Computed values

BAsO4 (100) with a Rh (111) overlayer, coincidence cell 2 was studied in r2SCAN+rVV10 (remark: this method failed a lab check: work of separation), where its work of separation equals 0.460 J/m².
NaCl (001) with an In (101) overlayer was studied in r2SCAN+rVV10 (remark: this method failed a lab check: a work of adhesion's change between two substrates), where its work of separation equals 0.250 J/m², its W_adh (upper limit 2 × metal surface energy) equals 0.254 J/m² and its contact angle θ equals 121 degrees.
Fm-3m Co2MnGa(110) on F-43m GaAs(110) was studied in r2SCAN+rVV10 (remark: this method failed a lab check: work of separation), where its work of separation equals 2.28 J/m².
Within r2SCAN+rVV10, MgPSe3 (0001) with a Ni3P (110) overlayer (remark: this method failed a lab check: work of separation) is found to have a work of separation of 0.688 J/m².
Within r2SCAN+rVV10, IrGe (011) with a TiSe2 (0001) overlayer is found to have a work of separation of 0.726 J/m², a closest atomic contact across the interface of 2.50 Å and a contact potential difference of 0.691 eV.
AlGa3N4 (010) [wurtzite (11-20)] with a Cu2ZnGeS4 (001) overlayer was studied in r2SCAN+rVV10, where its work of separation equals 1.26 J/m², its closest atomic contact across the interface equals 1.94 Å and its interface dipole Δ equals -0.574 eV.
Pm-3m ScPd3(100) on I4/mmm Na3PaF8(001) was studied in r2SCAN+rVV10 (remark: this method failed a lab check: work of separation), where its work of separation equals 0.625 J/m².
Within r2SCAN+rVV10, InPS4 (100) with a Ge4As2Te7 (0001) overlayer is found to have a work of separation of 0.17 J/m² and a closest atomic contact across the interface of 3.52 Å.
Within r2SCAN+rVV10, NiMnSb (110) with a Sn (100) overlayer is found to have a work of separation of 1.39 J/m², a closest atomic contact across the interface of 2.55 Å and a contact potential difference of -0.511 eV.
F-43m ZnSe(110) on Pmc21 InGaN2(100) [wurtzite (11-20)], fit 2 was studied in r2SCAN+rVV10, where its work of separation equals 0.801 J/m², its closest atomic contact across the interface equals 1.91 Å and its interface dipole Δ equals 0.945 eV.
BaAgSb (10-10) with a Ti (0001) overlayer was studied in r2SCAN+rVV10 (remark: this method failed a lab check: work of separation), where its work of separation equals 2.24 J/m².
Within r2SCAN+rVV10, Pa-3 SrN2O6(111) on R-3m Sb2Te3(0001) is found to have a work of separation of 0.164 J/m², a closest atomic contact across the interface of 3.23 Å and an interface dipole Δ of 0.181 eV.
CoAl(110) on Sr-ended SrHfO3(101) (orthorhombic perovskite structure) was studied in r2SCAN+rVV10 (remark: this method failed a lab check: a work of adhesion's change between two substrates), where its work of separation equals 1.42 J/m², its W_adh (upper limit 2 × metal surface energy) equals 1.42 J/m² and its contact angle θ equals 118 degrees.
Within r2SCAN+rVV10, Bi(0001) on TaN(11−20) (ε-TaN structure) is found to have a work of separation of 0.50 J/m², a W_adh (upper limit 2 × metal surface energy) of 0.50 J/m², a contact angle θ of 53 degrees and an interfacial separation of 2.73 Å.
I41/amd Sn(101) on Im-3m W(110), fit 2 was studied in r2SCAN+rVV10, where its work of separation equals 2.95 J/m², its closest atomic contact across the interface equals 2.77 Å and its contact potential difference equals -0.662 eV.
BaMg2Sb2 (0001) with a hexagonal CdSe (10-10) overlayer was studied in r2SCAN+rVV10, where its work of separation equals 0.68 J/m², its closest atomic contact across the interface equals 2.57 Å and its interface dipole Δ equals 1.29 eV.
Within r2SCAN+rVV10, W2B (001) with a La2BiO2 (101) overlayer is found to have a work of separation of 2.32 J/m², a closest atomic contact across the interface of 1.96 Å and a contact potential difference of -1.89 eV.
Within r2SCAN+rVV10, NbB2 (0001) with a CoPt (101) overlayer is found to have a work of separation of 5.08 J/m², a closest atomic contact across the interface of 2.43 Å and a contact potential difference of 0.45 eV.
Within r2SCAN+rVV10, NiAl(110) on TaN-ended Ta2N(11−21) (ε-Fe2N structure) is found to have a work of separation of 3.49 J/m², a W_adh (upper limit 2 × metal surface energy) of 3.49 J/m² and an interfacial separation of 2.14 Å.
ThSe2 (001) with a ScGe2 (021) overlayer was studied in r2SCAN+rVV10 (remark: this method failed a lab check: work of separation), where its work of separation equals 1.05 J/m².
Within r2SCAN+rVV10, FeSi2 (010) with an As2Te3 (100) overlayer is found to have a work of separation of 1.66 J/m², a closest atomic contact across the interface of 2.22 Å and an interface dipole Δ of -0.59 eV.
Within r2SCAN+rVV10, K3Bi (0001) with a K3Sb (0001) overlayer is found to have a work of separation of 0.506 J/m², a closest atomic contact across the interface of 3.56 Å and an interface dipole Δ of -0.0306 eV.
Within r2SCAN+rVV10, monoclinic Ga2O3 (100) with a LiAlGe (100) overlayer, coincidence cell 2 is found to have a work of separation of 0.984 J/m² and a closest atomic contact across the interface of 1.84 Å.
trigonal La2O3 (0001) with a La2Si2O7 (001) overlayer was studied in r2SCAN+rVV10, where its work of separation equals 1.22 J/m², its closest atomic contact across the interface equals 2.17 Å and its interface dipole Δ equals 0.473 eV.